First-principles data

[r²SCAN+rVV10] SeZr2 (P4/nmm, tetragonal): volume of the unit cell (6 atoms) = 128.0 Å³